| Formula | Method | Magnetic moment per formula unit [μB] |
|---|---|---|
| chalcopyrite AgS2Tl | HSE | 0.00 |